Calculated properties

[HSE06] YNi4In (F-43m): cell volume (Z = 4) = 341.9 Å³
[SevenNet-l3i5+D3(BJ) (machine-learned potential)] NaLaS2 (I41/amd): cell volume = 391.7 Å³, number of formula units Z = 4